{"compound": "Ba5In2Ga3Bi", "space_group": "P-6m2", "method": "r²SCAN", "volume of the conventional unit cell (Z = 1) [Å³]": 371.1}
{"compound": "HgPb₂Se₃", "space_group": "#164", "method": "GGA-PBE", "cell volume V (6 atoms) [Å³]": 167.9, "volume per atom [Å³]": 27.99}
{"compound": "FO₇Ta₃", "space_group": "#65", "method": "r²SCAN", "unit cell volume [Å³]": 267.5, "number of formula units Z": 2}
{"compound": "Ga₂SeTe", "space_group": "#160", "method": "HSE06+D3", "unit-cell volume (hexagonal axes) [Å³]": 312.6, "number of formula units Z": 3}